| Crystal | Functional | Remark | Formation energy [eV/atom] | experiment |
|---|---|---|---|---|
| WZ indium monoarsenide | LDA | doubtful: it includes the strain energy of another functional's geometry | -0.20 | InAs (F-43m): formation enthalpy -0.304 eV/atom (298 K) |